| Formula | Space group | Case | Theory | Adsorption energy of N by BEEF-vdW [eV] |
|---|---|---|---|---|
| (001) Nb$_{11}$CoAs$_4$Te$_{12}$ surface | Pm, monoclinic | slab: large | BEEF-vdW, on RPBE's structures | -0.26 |